First-principles data

Crystal, Symmetry, Case, Method, Remark, Result, expt.
LiNbO3-type manganese metastannate, -, -, r2SCAN+U, -, gap slope with pressure 25.2 meV/GPa; computed gap slope with log volume -4.49 eV; computed least direct gap slope with log volume -4.55 eV; log moment slope with log volume 0.08; hydrostatic bulk modulus 178 GPa, "MnSnO3 (perovskite, Pnma): bulk modulus = 196 GPa (high-pressure phase, extrapolated to zero pressure, diamond-anvil powder XRD)"
orthorhombic Al1 N1 O2 Zn2, Pca21, "wavelength: 405, thickness: 400, diameter: 20, bias: 0.8, gap: HSE06, bands: semilocal", "a photodiode's simulation (drift-diffusion, with HSE06's gap and AMSET on r2SCAN's bands)", "for evenly absorbed light, since the calculation absorbs none", photodiode bandwidth 15.91 GHz; saturation current density 4302.7 A/cm², -